When Hf₂Ru₅B₂Sb in P4/mbm, no. 127 is calculated with r2SCAN, the electrons per atom (filled shells, Hf 5d) is 2.8, the band centre from the Fermi level (filled shells, Hf 5d) is -2.81 eV, the electrons per atom (filled shells, Ru 4d) is 7.4, the band centre from the Fermi level (filled shells, Ru 4d) is -2.74 eV, the electrons per atom (filled shells, B 2p) is 2.4 and the band centre from the Fermi level (filled shells, B 2p) is -4.23 eV. We ran r2SCAN on Sc₄NiRu₂Zn in R3̄m, no. 166 and found that its electrons per atom (filled shells, Zn 3d) is 9.9 and its band centre from the Fermi level (filled shells, Zn 3d) is -7.45 eV.